First-principles data

1. orthorhombic AlTeI (space group Pmmn, No. 59): rev-vdW-DF2 total magnetic moment per formula unit 0.00 μB
2. spinel ZnNi2O4: PBEsol magnetic moment 2.00 μB per formula unit
3. orthorhombic CaMn2As2O10 (space group Fddd, No. 70): PBE+U (remark: another spin order may be lower) magnetic moment 6.0 μB/formula unit
4. α-BaCu2Se2: r2SCAN+rVV10 M_tot 0.00 μB per formula unit
5. Li3Sr2AgTe4 (space group P-3m1): r2SCAN+rVV10 M_tot 0.00 μB per formula unit
6. monoclinic LaNd3Ga4O12 (space group Pm, No. 6): r2SCAN (remark: 4f moments left out) net moment per formula unit 0.00 μB
7. monoclinic CaCoGe2O6 (space group C2/c, No. 15): r2SCAN+U total magnetic moment 0.00 μB per formula unit
8. triclinic PbFe4S7 (space group P1, No. 1): r2SCAN net moment per formula unit 0.00 μB
9. hexagonal HgMoTe2 (space group P-6m2, No. 187): optB86b-vdW magnetic moment 0.00 μB per formula unit
10. monoclinic C4H18Cl4CoN8O4 (space group P2_1/c, No. 14): r2SCAN+rVV10 magnetic moment per formula unit 0.00 μB
11. hexagonal TiNi6Zn (space group P-6m2, No. 187): PBEsol net moment 0.43 μB/formula unit
12. tetragonal TlZr2N2 (space group I4/mmm, No. 139): r2SCAN+rVV10 total spin moment 0.00 μB per formula unit